{"formula": "C8H8BrNO4S", "sg": "P-1", "xc": "r²SCAN+rVV10", "principal EFG component V_zz at the N site [×10²¹ V/m²]": -11.9, "EFG asymmetry (N)": 0.30, "magnitude of the N quadrupole coupling constant [MHz]": 5.87, "frequency of the uppermost N NQR line [MHz]": 4.84, "principal EFG component V_zz at the S site [×10²¹ V/m²]": 3.92, "EFG asymmetry (S)": 0.12}
{"formula": "Al2 C1", "sg": "P63/mmc", "xc": "DFT-r2SCAN", "principal EFG component V_zz at the Al site [×10²¹ V/m²]": -2.47, "EFG asymmetry (Al)": 0.00, "magnitude of the Al quadrupole coupling constant [MHz]": 8.77, "frequency of the uppermost Al NQR line [MHz]": 2.63, "principal EFG component V_zz at the C site [×10²¹ V/m²]": 0.66, "EFG asymmetry (C)": 0.00}
{"formula": "Pa1 Sc1 Se4", "sg": "C2/m", "xc": "r²SCAN+rVV10", "principal EFG component V_zz at the Sc site [×10²¹ V/m²]": 0.73, "EFG asymmetry (Sc)": 0.04, "magnitude of the Sc quadrupole coupling constant [MHz]": 3.90, "frequency of the uppermost Sc NQR line [MHz]": 0.835, "principal EFG component V_zz at the Pa site [×10²¹ V/m²]": 16.7, "EFG asymmetry (Pa)": 0.46}
{"formula": "F2 Hg1 In2", "sg": "I4/mmm", "xc": "DFT-r2SCAN", "principal EFG component V_zz at the In site [×10²¹ V/m²]": -6.60, "EFG asymmetry (In)": 0.00, "magnitude of the In quadrupole coupling constant [MHz]": 123, "frequency of the uppermost In NQR line [MHz]": 20.5, "principal EFG component V_zz at the F site [×10²¹ V/m²]": 0.78, "EFG asymmetry (F)": 0.00}
{"formula": "Au1 Ga1 Y1", "sg": "C2/m", "xc": "DFT-r2SCAN", "principal EFG component V_zz at the Y site [×10²¹ V/m²]": 0.78, "principal EFG component V_zz at the Ga site [×10²¹ V/m²]": 6.66, "EFG asymmetry (Ga)": 0.20, "magnitude of the Ga quadrupole coupling constant [MHz]": 27.5, "frequency of the uppermost Ga NQR line [MHz]": 13.9}
{"formula": "BaSnSe2F", "sg": "P4/nmm", "xc": "r²SCAN+rVV10", "principal EFG component V_zz at the F site [×10²¹ V/m²]": 1.06, "EFG asymmetry (F)": 0.00}
{"formula": "Pd8GeTe2", "sg": "C2/m", "xc": "DFT-r2SCAN", "principal EFG component V_zz at the Ge site [×10²¹ V/m²]": 6.33, "EFG asymmetry (Ge)": 0.71, "magnitude of the Ge quadrupole coupling constant [MHz]": 30.0, "frequency of the uppermost Ge NQR line [MHz]": 4.79, "principal EFG component V_zz at the Te site [×10²¹ V/m²]": 5.48, "EFG asymmetry (Te)": 0.77}
{"formula": "H1 K3 O11 S3", "sg": "P21/c", "xc": "DFT-r2SCAN", "principal EFG component V_zz at the H site [×10²¹ V/m²]": 2.57, "EFG asymmetry (H)": 0.19, "magnitude of the H quadrupole coupling constant [MHz]": 0.177, "frequency of the uppermost H NQR line [MHz]": 0.142}
{"formula": "Ag4 Au4 Ca1", "sg": "I4/mmm", "xc": "DFT-r2SCAN", "principal EFG component V_zz at the Ca site [×10²¹ V/m²]": -2.42, "EFG asymmetry (Ca)": 0.00, "magnitude of the Ca quadrupole coupling constant [MHz]": 2.39, "frequency of the uppermost Ca NQR line [MHz]": 0.511, "principal EFG component V_zz at the Ag site [×10²¹ V/m²]": 5.72, "EFG asymmetry (Ag)": 0.27}
{"formula": "Ga1 La1 Pd1 Pt1", "sg": "P-3m1", "xc": "DFT-r2SCAN", "principal EFG component V_zz at the La site [×10²¹ V/m²]": -9.95, "EFG asymmetry (La)": 0.00, "magnitude of the La quadrupole coupling constant [MHz]": 49.6, "frequency of the uppermost La NQR line [MHz]": 10.6, "principal EFG component V_zz at the Pd site [×10²¹ V/m²]": 8.59, "EFG asymmetry (Pd)": 0.00}
{"formula": "Hf1 Nb1 Rh1 Ti1", "sg": "P4mm", "xc": "DFT-r2SCAN", "principal EFG component V_zz at the Rh site [×10²¹ V/m²]": -5.58, "EFG asymmetry (Rh)": 0.00}
{"formula": "CsTlTiTe3", "sg": "C2/c", "xc": "r²SCAN+rVV10", "principal EFG component V_zz at the Cs site [×10²¹ V/m²]": -5.98, "EFG asymmetry (Cs)": 0.24, "magnitude of the Cs quadrupole coupling constant [MHz]": 0.496, "frequency of the uppermost Cs NQR line [MHz]": 0.106, "principal EFG component V_zz at the Tl site [×10²¹ V/m²]": -7.83, "EFG asymmetry (Tl)": 0.19}
{"formula": "C5H8AgBrN2", "sg": "C2/m", "xc": "r²SCAN+rVV10", "principal EFG component V_zz at the Br site [×10²¹ V/m²]": 23.2, "EFG asymmetry (Br)": 0.04, "magnitude of the Br quadrupole coupling constant [MHz]": 174, "frequency of the uppermost Br NQR line [MHz]": 86.8}
{"formula": "C7H4BrN3O2", "sg": "P21/c", "xc": "r²SCAN+rVV10", "principal EFG component V_zz at the Br site [×10²¹ V/m²]": 77.9, "EFG asymmetry (Br)": 0.07, "magnitude of the Br quadrupole coupling constant [MHz]": 581, "frequency of the uppermost Br NQR line [MHz]": 291}
{"formula": "C2 Pt1 Sc4", "sg": "Cmcm", "xc": "DFT-r2SCAN", "principal EFG component V_zz at the C site [×10²¹ V/m²]": 0.62, "EFG asymmetry (C)": 0.36}
{"formula": "Ti4NbRu", "sg": "C2/m", "xc": "DFT-r2SCAN", "principal EFG component V_zz at the Nb site [×10²¹ V/m²]": -3.81, "EFG asymmetry (Nb)": 0.98, "magnitude of the Nb quadrupole coupling constant [MHz]": 29.5, "frequency of the uppermost Nb NQR line [MHz]": 4.51, "principal EFG component V_zz at the Ru site [×10²¹ V/m²]": 5.06, "EFG asymmetry (Ru)": 0.57}
{"formula": "Sr2Mg3GaSn4", "sg": "P-4m2", "xc": "DFT-r2SCAN", "principal EFG component V_zz at the Sr site [×10²¹ V/m²]": 1.29, "EFG asymmetry (Sr)": 0.67, "magnitude of the Sr quadrupole coupling constant [MHz]": 9.53, "frequency of the uppermost Sr NQR line [MHz]": 1.53, "principal EFG component V_zz at the Ga site [×10²¹ V/m²]": -2.61, "EFG asymmetry (Ga)": 0.00}
{"formula": "BaAlB4O8(OH)·H2O", "sg": "C2/c", "xc": "DFT-r2SCAN", "principal EFG component V_zz at the Ba site [×10²¹ V/m²]": 9.95, "EFG asymmetry (Ba)": 0.65, "magnitude of the Ba quadrupole coupling constant [MHz]": 56.8, "frequency of the uppermost Ba NQR line [MHz]": 30.3, "principal EFG component V_zz at the Al site [×10²¹ V/m²]": -0.70, "EFG asymmetry (Al)": 0.38}
{"formula": "Ag2 As2 Ca1", "sg": "I4/mmm", "xc": "DFT-r2SCAN", "principal EFG component V_zz at the Ca site [×10²¹ V/m²]": 0.56, "EFG asymmetry (Ca)": 0.00, "magnitude of the Ca quadrupole coupling constant [MHz]": 0.553, "frequency of the uppermost Ca NQR line [MHz]": 0.119, "principal EFG component V_zz at the Ag site [×10²¹ V/m²]": -1.47, "EFG asymmetry (Ag)": 0.00}
{"formula": "Pt12 Sn3 Ti1", "sg": "P4/mmm", "xc": "DFT-r2SCAN", "principal EFG component V_zz at the Ti site [×10²¹ V/m²]": 0.10, "EFG asymmetry (Ti)": 0.00, "magnitude of the Ti quadrupole coupling constant [MHz]": 0.597, "frequency of the uppermost Ti NQR line [MHz]": 0.128}
{"formula": "C30H30ClNO6S", "sg": "P1", "xc": "r²SCAN+rVV10", "principal EFG component V_zz at the N site [×10²¹ V/m²]": -10.6, "EFG asymmetry (N)": 0.15, "magnitude of the N quadrupole coupling constant [MHz]": 5.25, "frequency of the uppermost N NQR line [MHz]": 4.14, "principal EFG component V_zz at the S site [×10²¹ V/m²]": 4.34, "EFG asymmetry (S)": 0.01}
{"formula": "Ag1 Cl4 Li1 Sn1", "sg": "Imma", "xc": "r²SCAN+rVV10", "principal EFG component V_zz at the Sn site [×10²¹ V/m²]": -2.59, "EFG asymmetry (Sn)": 0.17}
{"formula": "Mg3 Mn1 Ni8", "sg": "R3m", "xc": "DFT-r2SCAN", "principal EFG component V_zz at the Mn site [×10²¹ V/m²]": -0.26, "EFG asymmetry (Mn)": 0.00, "magnitude of the Mn quadrupole coupling constant [MHz]": 2.06, "frequency of the uppermost Mn NQR line [MHz]": 0.619}
{"formula": "Hf1 Sr1 Te3", "sg": "Pnma", "xc": "r²SCAN+rVV10", "principal EFG component V_zz at the Sr site [×10²¹ V/m²]": 0.44, "EFG asymmetry (Sr)": 0.91, "magnitude of the Sr quadrupole coupling constant [MHz]": 3.22, "frequency of the uppermost Sr NQR line [MHz]": 0.499, "principal EFG component V_zz at the Hf site [×10²¹ V/m²]": -8.29}
{"formula": "Ge1 La1 O1 Ru1", "sg": "P4/nmm", "xc": "r²SCAN+rVV10", "principal EFG component V_zz at the La site [×10²¹ V/m²]": 4.60, "EFG asymmetry (La)": 0.00, "magnitude of the La quadrupole coupling constant [MHz]": 22.9, "frequency of the uppermost La NQR line [MHz]": 4.91, "principal EFG component V_zz at the Ru site [×10²¹ V/m²]": 8.57, "EFG asymmetry (Ru)": 0.00}
{"formula": "Mo1 Ta6 W2", "sg": "C2/m", "xc": "DFT-r2SCAN", "principal EFG component V_zz at the W site [×10²¹ V/m²]": 2.26, "EFG asymmetry (W)": 0.10, "principal EFG component V_zz at the Mo site [×10²¹ V/m²]": -3.39, "EFG asymmetry (Mo)": 0.01, "magnitude of the Mo quadrupole coupling constant [MHz]": 1.80, "frequency of the uppermost Mo NQR line [MHz]": 0.540}
{"formula": "Mo1 O6 Sc1 Sr2", "sg": "C2/m", "xc": "r²SCAN+U", "principal EFG component V_zz at the Sr site [×10²¹ V/m²]": -2.44, "EFG asymmetry (Sr)": 0.46, "magnitude of the Sr quadrupole coupling constant [MHz]": 18.0, "frequency of the uppermost Sr NQR line [MHz]": 2.95, "principal EFG component V_zz at the Sc site [×10²¹ V/m²]": 1.76, "EFG asymmetry (Sc)": 0.43}
{"formula": "Y2Cu2Al", "sg": "Immm", "xc": "DFT-r2SCAN", "principal EFG component V_zz at the Al site [×10²¹ V/m²]": 0.78, "EFG asymmetry (Al)": 0.29, "magnitude of the Al quadrupole coupling constant [MHz]": 2.75, "frequency of the uppermost Al NQR line [MHz]": 0.811}
{"formula": "BaMn(PO4)2", "sg": "C2/m", "xc": "r²SCAN+U", "principal EFG component V_zz at the Ba site [×10²¹ V/m²]": -11.9, "EFG asymmetry (Ba)": 0.24, "magnitude of the Ba quadrupole coupling constant [MHz]": 68.2, "frequency of the uppermost Ba NQR line [MHz]": 34.4, "principal EFG component V_zz at the Mn site [×10²¹ V/m²]": -2.38, "EFG asymmetry (Mn)": 0.21}
{"formula": "SrLaIn2", "sg": "P21/m", "xc": "DFT-r2SCAN", "principal EFG component V_zz at the Sr site [×10²¹ V/m²]": 0.97, "EFG asymmetry (Sr)": 0.75, "magnitude of the Sr quadrupole coupling constant [MHz]": 7.15, "frequency of the uppermost Sr NQR line [MHz]": 1.13, "principal EFG component V_zz at the La site [×10²¹ V/m²]": 6.92, "EFG asymmetry (La)": 0.30}
{"formula": "Ra2CaPuO6", "sg": "C2/m", "xc": "r²SCAN+U", "principal EFG component V_zz at the Ra site [×10²¹ V/m²]": 3.83, "EFG asymmetry (Ra)": 0.83, "principal EFG component V_zz at the Ca site [×10²¹ V/m²]": 0.155, "EFG asymmetry (Ca)": 0.89, "magnitude of the Ca quadrupole coupling constant [MHz]": 0.153, "frequency of the uppermost Ca NQR line [MHz]": 0.030}
{"formula": "HfNiRhZn", "sg": "I-4m2", "xc": "DFT-r2SCAN", "principal EFG component V_zz at the Hf site [×10²¹ V/m²]": -1.99, "EFG asymmetry (Hf)": 0.00, "magnitude of the Hf quadrupole coupling constant [MHz]": 162, "frequency of the uppermost Hf NQR line [MHz]": 34.7, "principal EFG component V_zz at the Ni site [×10²¹ V/m²]": 0.12, "EFG asymmetry (Ni)": 0.00}